Simulation summary

Compound & Symmetry & Case & Theory & Remark & Result \\
\hline
Zr$_{3}$TiN & Pm$\bar{3}$m & - & PBEsol & - & wavenumber of the lowest-lying optical phonon at the Brillouin zone centre (negative if imaginary) 165.2 cm⁻¹ \\
ZnCd$_{2}$Al$_{2}$Se$_{6}$ & P1 & - & PBEsol & - & wavenumber of the lowest-lying optical phonon at the Brillouin zone centre (negative if imaginary) 42.83 cm⁻¹; one-third of the trace of the high-frequency dielectric tensor 6.617; directionally averaged long-wavelength refractive index 2.572 \\
YZrAl4 & F-43m & - & SOGGA11 & - & wavenumber of the lowest-lying optical phonon at the Brillouin zone centre (negative if imaginary) 132.1 cm⁻¹ \\
InAlS2 & Pnma & - & PET-OMat-S (machine-learned potential) & - & wavenumber of the lowest-lying optical phonon at the Brillouin zone centre (negative if imaginary) 25.27 cm⁻¹ \\
Ba$_{2}$ScO$_{3}$ & Immm & under uniaxial strain of +0.75% in the [001] direction & PBEsol & - & wavenumber of the lowest-lying optical phonon at the Brillouin zone centre (negative if imaginary) 83.21 cm⁻¹ \\
GaAlP$_{2}$ & R$\bar{3}$m & (0001) biaxial strain, ε$_{∥}$ = +3%, ε$_{⊥}$ = 0 & PBEsol & - & wavenumber of the lowest-lying optical phonon at the Brillouin zone centre (negative if imaginary) 59.83 cm⁻¹ \\
MgZn$_{4}$Se$_{5}$ & I$\bar{4}$m2 & (001) plane strained biaxially by -3% & PBEsol & - & wavenumber of the lowest-lying optical phonon at the Brillouin zone centre (negative if imaginary) 42.64 cm⁻¹; one-third of the trace of the high-frequency dielectric tensor 6.800; directionally averaged long-wavelength refractive index 2.608; signed birefringence (n$_{ε}$ − n$_{ω}$) 0.010 \\
CsKPdH$_{2}$ & I4mm & - & PET-MAD-S 1.6 (machine-learned potential) & - & wavenumber of the lowest-lying optical phonon at the Brillouin zone centre (negative if imaginary) 51.49 cm⁻¹ \\
Sn2PAs & R3m & - & PET-MAD-S 1.6+D3(BJ) (machine-learned potential) & - & wavenumber of the lowest-lying optical phonon at the Brillouin zone centre (negative if imaginary) 38.80 cm⁻¹ \\
Y$_{3}$As$_{2}$Bi & P$\bar{3}$m1 & (0001) plane strained biaxially by +1.6% & r2SCAN & - & wavenumber of the lowest-lying optical phonon at the Brillouin zone centre (negative if imaginary) 81.66 cm⁻¹ \\
CaHfP & P4/nmm & - & PET-MAD-S 1.6 (machine-learned potential) & - & wavenumber of the lowest-lying optical phonon at the Brillouin zone centre (negative if imaginary) 131.1 cm⁻¹ \\
MnFe2Si & Fm-3m & +0.8% biaxial strain in the (110) plane & PBEsol & - & wavenumber of the lowest-lying optical phonon at the Brillouin zone centre (negative if imaginary) 241.2 cm⁻¹ \\
LaMn$_{2}$AlGaC & P4mm & - & HSE06 & doubtful & wavenumber of the lowest-lying optical phonon at the Brillouin zone centre (negative if imaginary) 133.9 cm⁻¹ \\
Mg$_{6}$IrPd$_{2}$ & P$\bar{3}$m1 & - & PBEsol & - & wavenumber of the lowest-lying optical phonon at the Brillouin zone centre (negative if imaginary) 64.40 cm⁻¹; phonon-limited in-plane resistivity ρ$_{ab}$ at 300 K 9.603 μΩ-cm; phonon-induced electrical resistivity in the c direction at 300 K 11.01 μΩ-cm; electron-phonon coupling strength λ 0.252; electron mean free path λ (300 K) 16.29 nm \\
Cd7S2Se2Te3 & R3m & - & r2SCAN & - & wavenumber of the lowest-lying optical phonon at the Brillouin zone centre (negative if imaginary) 17.11 cm⁻¹ \\
SnPbGe$_{4}$ & Imm2 & - & vdW-DF-cx & - & wavenumber of the lowest-lying optical phonon at the Brillouin zone centre (negative if imaginary) 29.02 cm⁻¹ \\